Simulation summary

Crystal	Space group	Functional	Result
Ba3Mg7Sn4	C2/m, monoclinic	r2SCAN meta-GGA	mean Bader atomic volume of barium 29.5 Å³; mean Bader atomic volume of magnesium 14.3 Å³; mean Bader atomic volume of tin 55.5 Å³
MnRh4Ga5	P4/mmm, tetragonal	r2SCAN meta-GGA	mean Bader atomic volume of manganese 12.8 Å³; mean Bader atomic volume of rhodium 16.3 Å³; mean Bader atomic volume of gallium 11.7 Å³
PdCuAg2	Pmma, orthorhombic	r2SCAN meta-GGA	mean Bader atomic volume of palladium 16.4 Å³; mean Bader atomic volume of copper 12.1 Å³; mean Bader atomic volume of silver 16.3 Å³
La2Ir3Al	R-3m	r2SCAN meta-GGA	mean Bader atomic volume of lanthanum 19.1 Å³; mean Bader atomic volume of iridium 23.4 Å³; mean Bader atomic volume of aluminum 6.8 Å³
BaLaAlO4	P2_12_12_1, orthorhombic	r2SCAN meta-GGA	mean Bader atomic volume of barium 22.9 Å³; mean Bader atomic volume of lanthanum 17.9 Å³; mean Bader atomic volume of aluminum 3.5 Å³; mean Bader atomic volume of oxygen 15.1 Å³
RbTlPuSe3	P2_1/m, monoclinic	r2SCAN+rVV10	mean Bader atomic volume of rubidium 28.9 Å³; mean Bader atomic volume of thallium 32.5 Å³; mean Bader atomic volume of plutonium 20.6 Å³; mean Bader atomic volume of selenium 36.0 Å³
Sc2Ni3IrGe4	P-4m2, tetragonal	r2SCAN meta-GGA	mean Bader atomic volume of scandium 11.5 Å³; mean Bader atomic volume of nickel 14.1 Å³; mean Bader atomic volume of iridium 21.1 Å³; mean Bader atomic volume of germanium 16.3 Å³
Sr3Ir4Ge4	Immm, orthorhombic	r2SCAN meta-GGA	mean Bader atomic volume of strontium 17.7 Å³; mean Bader atomic volume of iridium 25.3 Å³; mean Bader atomic volume of germanium 19.1 Å³
La2Pd4Ga5	Fmmm, orthorhombic	r2SCAN meta-GGA	mean Bader atomic volume of lanthanum 22.2 Å³; mean Bader atomic volume of palladium 20.7 Å³; mean Bader atomic volume of gallium 16.9 Å³
BaY3(BO3)4	R32, rhombohedral	r2SCAN meta-GGA	mean Bader atomic volume of barium 23.8 Å³; mean Bader atomic volume of yttrium 12.7 Å³; mean Bader atomic volume of boron 1.6 Å³; mean Bader atomic volume of oxygen 16.5 Å³
C10H14Cl2F5N3Ti	C2/c	r2SCAN+rVV10	mean Bader atomic volume of nitrogen 12.8 Å³; mean Bader atomic volume of hydrogen 6.0 Å³; mean Bader atomic volume of titanium 9.0 Å³; mean Bader atomic volume of carbon 8.1 Å³; mean Bader atomic volume of chlorine 32.9 Å³; mean Bader atomic volume of fluorine 15.7 Å³
NaCr2PaO8	I-4m2, tetragonal	r2SCAN meta-GGA	mean Bader atomic volume of sodium 7.7 Å³; mean Bader atomic volume of chromium 7.6 Å³; mean Bader atomic volume of protactinium 15.2 Å³; mean Bader atomic volume of oxygen 14.9 Å³
LaAgCdAs2	P3m1, trigonal	r2SCAN meta-GGA	mean Bader atomic volume of lanthanum 22.4 Å³; mean Bader atomic volume of silver 22.0 Å³; mean Bader atomic volume of cadmium 21.1 Å³; mean Bader atomic volume of arsenic 28.1 Å³
CrNbTe5	P2_1/m, monoclinic	r2SCAN+rVV10	mean Bader atomic volume of chromium 12.1 Å³; mean Bader atomic volume of niobium 15.0 Å³; mean Bader atomic volume of tellurium 33.2 Å³
MgZn3	P6_3/mmc, hexagonal	r2SCAN meta-GGA	mean Bader atomic volume of magnesium 6.3 Å³; mean Bader atomic volume of zinc 19.4 Å³
P4S6	P2_1/m, monoclinic	r2SCAN+rVV10	mean Bader atomic volume of phosphorus 15.2 Å³; mean Bader atomic volume of sulfur 29.1 Å³
Y6MgSi2Se14	P3, trigonal	r2SCAN meta-GGA	mean Bader atomic volume of yttrium 15.5 Å³; mean Bader atomic volume of magnesium 5.7 Å³; mean Bader atomic volume of silicon 7.8 Å³; mean Bader atomic volume of selenium 31.3 Å³
C7H5NO5Sr	P-1, triclinic	r2SCAN+rVV10	mean Bader atomic volume of strontium 17.1 Å³; mean Bader atomic volume of carbon 7.8 Å³; mean Bader atomic volume of oxygen 16.4 Å³; mean Bader atomic volume of nitrogen 14.2 Å³; mean Bader atomic volume of hydrogen 4.1 Å³
LaCoC2	Cc	r2SCAN meta-GGA	mean Bader atomic volume of lanthanum 19.2 Å³; mean Bader atomic volume of cobalt 13.0 Å³; mean Bader atomic volume of carbon 10.9 Å³
Fr2BeTe2	Ibam, orthorhombic	r2SCAN+rVV10	mean Bader atomic volume of francium 46.2 Å³; mean Bader atomic volume of beryllium 3.5 Å³; mean Bader atomic volume of tellurium 53.4 Å³
Mn2ZnN	Cmcm	r2SCAN meta-GGA	mean Bader atomic volume of manganese 10.8 Å³; mean Bader atomic volume of zinc 15.3 Å³; mean Bader atomic volume of nitrogen 10.1 Å³
MgCu5Ga2	P4/mmm, tetragonal	r2SCAN meta-GGA	mean Bader atomic volume of magnesium 5.2 Å³; mean Bader atomic volume of copper 13.7 Å³; mean Bader atomic volume of gallium 15.1 Å³
CsTl2U3S8	Cm, monoclinic	r2SCAN+rVV10	mean Bader atomic volume of cesium 39.4 Å³; mean Bader atomic volume of thallium 36.7 Å³; mean Bader atomic volume of uranium 19.5 Å³; mean Bader atomic volume of sulfur 32.8 Å³
CaIr2Si2	P4/nmm, tetragonal	r2SCAN meta-GGA	mean Bader atomic volume of calcium 12.4 Å³; mean Bader atomic volume of iridium 24.6 Å³; mean Bader atomic volume of silicon 11.0 Å³
BaTi4S8	R-3m, rhombohedral	r2SCAN meta-GGA	mean Bader atomic volume of barium 29.4 Å³; mean Bader atomic volume of titanium 9.0 Å³; mean Bader atomic volume of sulfur 28.0 Å³
Rh4PtGa5	P4/mmm, tetragonal	r2SCAN meta-GGA	mean Bader atomic volume of rhodium 16.2 Å³; mean Bader atomic volume of platinum 18.9 Å³; mean Bader atomic volume of gallium 10.9 Å³
Sr2PdSn6	P-3m1, trigonal	r2SCAN meta-GGA	mean Bader atomic volume of strontium 20.3 Å³; mean Bader atomic volume of palladium 22.7 Å³; mean Bader atomic volume of tin 29.9 Å³
Zn3Cr4(PO4)6	P-1, triclinic	r2SCAN+U	mean Bader atomic volume of zinc 9.7 Å³; mean Bader atomic volume of chromium 7.7 Å³; mean Bader atomic volume of phosphorus 2.7 Å³; mean Bader atomic volume of oxygen 13.3 Å³
FeGeOS	Pca2_1, orthorhombic	r2SCAN meta-GGA	mean Bader atomic volume of iron 12.1 Å³; mean Bader atomic volume of germanium 18.8 Å³; mean Bader atomic volume of oxygen 13.9 Å³; mean Bader atomic volume of sulfur 24.5 Å³
MgFeAlO4	P4_122, tetragonal	r2SCAN+U	mean Bader atomic volume of magnesium 4.4 Å³; mean Bader atomic volume of iron 9.3 Å³; mean Bader atomic volume of aluminum 3.2 Å³; mean Bader atomic volume of oxygen 13.1 Å³
CsRb2PuF6	P2_1/c, monoclinic	r2SCAN+U	mean Bader atomic volume of cesium 37.3 Å³; mean Bader atomic volume of rubidium 27.4 Å³; mean Bader atomic volume of plutonium 19.5 Å³; mean Bader atomic volume of fluorine 19.0 Å³
C14H8Ag2N8	P-1	r2SCAN+rVV10	mean Bader atomic volume of silver 20.5 Å³; mean Bader atomic volume of carbon 9.1 Å³; mean Bader atomic volume of nitrogen 16.3 Å³; mean Bader atomic volume of hydrogen 5.5 Å³